Computed values

formula & symmetry & theory & remark & result \\
\hline
Mg3V3O8 & R-3m & DFT (r2SCAN) & - & volume of the unit cell (hexagonal axes, Z = 3) 439.7 Å³; volume per atom 10.47 Å³ \\
tetragonal CdZnIn$_{4}$Sn$_{2}$As$_{8}$ & No. 111 & HSE06+D3 & - & volume of the unit cell 424.5 Å³; number of formula units Z 1 \\
tetragonal CoCu & No. 123 & MACE-MPA-0 (machine-learned potential) & - & volume of the unit cell 22.91 Å³; number of formula units Z 1 \\
rhombohedral SrThBr$_{6}$ & No. 148 & PET-MAD-S 1.6 (machine-learned potential) & - & volume of the unit cell (hexagonal axes, Z = 3) 910.8 Å³; volume per atom 37.95 Å³ \\
Sc3Au2Pt & P4/mmm & DFT (LDA) & - & volume of the unit cell (Z = 1) 107.2 Å³; volume per atom 17.87 Å³ \\
NaSb(PO4)2 & C2/m & r2SCAN+rVV10 & - & volume of the unit cell 294.7 Å³; number of formula units Z 2; volume per atom 12.28 Å³ \\
monoclinic Be$_{2}$Cl$_{3}$I & No. 8 & r2SCAN+D3(BJ) & - & volume of the unit cell 314.6 Å³; number of formula units Z 2 \\
tetragonal MnPt$_{7}$Ge$_{2}$ & No. 139 & DFT (r2SCAN) & - & volume of the unit cell 319.2 Å³; number of atoms in the cell 20; volume per atom 15.96 Å³ \\
orthorhombic CaAg$_{2}$SiS$_{4}$ & No. 23 & DFT-PBEsol & - & volume of the unit cell (16 atoms) 325.9 Å³; volume per atom 20.37 Å³ \\
rhombohedral HgTlAs$_{3}$O$_{6}$ & No. 146 & DFT-PBEsol & - & volume of the unit cell (hexagonal axes, 33 atoms) 644.0 Å³; volume per atom 19.52 Å³ \\
trigonal KBiS$_{2}$ & No. 164 & PET-MAD-S 1.6+D3(BJ) (machine-learned potential) & - & volume of the unit cell 108.1 Å³; number of formula units Z 1 \\
PbZrO3 & R-3c & DFT (r2SCAN) & - & volume of the unit cell (hexagonal axes, 30 atoms) 425.4 Å³; volume per atom 14.18 Å³ \\
tetragonal Li$_{2}$ZnSiS$_{4}$ & No. 121 & r2SCAN+SOC & - & volume of the unit cell (16 atoms) 305.3 Å³ \\
orthorhombic Na$_{2}$LiBa$_{4}$AgTe$_{4}$F$_{4}$ & No. 16 & DFT (r2SCAN) & - & volume of the unit cell (Z = 1) 420.3 Å³; volume per atom 26.27 Å³ \\
orthorhombic K$_{2}$ClI & No. 38 & DFT (LDA) & - & volume of the unit cell (8 atoms) 257.5 Å³ \\
monoclinic Zr$_{6}$Cr$_{7}$ & No. 12 & DFT (r2SCAN) & - & volume of the unit cell 473.2 Å³; number of formula units Z 2 \\
CaNb2O6 & Fm-3m & r2SCAN+rVV10 & - & volume of the unit cell 484.9 Å³; number of atoms in the cell 36; volume per atom 13.47 Å³ \\
KZrS2 & P63/mmc & DFT (r2SCAN) & - & volume of the unit cell (Z = 2) 179.9 Å³ \\
BiNiTaO6 & P42nm & r2SCAN+U & - & volume of the unit cell (18 atoms) 215.6 Å³; volume per atom 11.98 Å³ \\
trigonal TiSb$_{2}$O$_{6}$F$_{2}$ & No. 164 & SevenNet-0+D3(BJ) (machine-learned potential) & doubtful: it relaxed to a cell whose proportions differ from the given one's by over 8% & volume of the unit cell 169.6 Å³; number of atoms in the cell 11; volume per atom 15.42 Å³ \\
orthorhombic LiCu$_{2}$BP$_{2}$O$_{8}$(OH)$_{2}$ & No. 19 & r2SCAN+U & - & volume of the unit cell 735.8 Å³; number of atoms in the cell 72 \\
triclinic Te$_{2}$O$_{3}$F$_{2}$ & No. 2 & r2SCAN+rVV10 & - & volume of the unit cell (14 atoms) 198.4 Å³ \\
TiO2 & P6222 & DFT-PBEsol & - & volume of the unit cell (Z = 3) 177.8 Å³ \\
trigonal CsPaF$_{6}$ & No. 163 & DFT (r2SCAN) & - & volume of the unit cell (Z = 2) 393.9 Å³ \\